Simulation summary

r2SCAN+rVV10 predicts that a film of Pnma lanthanum gallate (100) on Pm-3m strontium titanate (110) has a separation work of 3.07 J m-2, a shortest interatomic distance across the interface of 1.95 Å and a potential step due to the interface dipole of 0.05 eV.